Computed values

| crystal | space group | method | remark | result |
|---|---|---|---|---|
| Ca5Mg | P4/mmm | MEAM (force field) | - | unit cell volume 234.4 Å³; number of atoms in the cell 6 |
| 1T-hafnium diselenide | P-3m1 | PBE+D3(BJ) | - | unit-cell volume (Z = 1) 72.66 Å³; volume per atom 24.22 Å³ |
| Ca3Al4Si4 | Immm | DFT-r2SCAN | - | volume of the conventional unit cell 437.1 Å³; number of atoms in the cell 22 |
| cadmium germanium phosphide chalcopyrite | - | DFT-r2SCAN | - | cell volume (Z = 4) 359.5 Å³ |
| KNi3GaS2 | R-3m | DFT-r2SCAN | - | conventional cell volume (hexagonal axes, 21 atoms) 416.2 Å³ |
| HfZr3C4 | Pm-3m | PET-OMat-S (machine-learned potential) | - | unit cell volume 103.4 Å³; number of formula units Z 1 |
| Pb3CdTe4 | C2/m | DFT (LDA) | - | unit cell volume (16 atoms) 490.8 Å³ |
| MgGaAlO4 | P4_122 | DFT-r2SCAN | - | unit cell volume 269.6 Å³; number of atoms in the cell 28 |
| B2 MnPd | - | DFT-r2SCAN | not the ground state | volume of the conventional unit cell (Z = 1) 30.08 Å³ |
| Ti4NbTe4 | I4/m | DFT-r2SCAN | - | unit cell volume (18 atoms) 394.9 Å³ |
| CaTi2Te5 | Cm | DFT-r2SCAN | - | unit-cell volume (Z = 20) 4963 Å³; volume per atom 31.02 Å³ |
| ordered Sn0.5Ge0.5S | Pmn2_1 | rVV10 | - | cell volume 192.5 Å³; number of atoms in the cell 8 |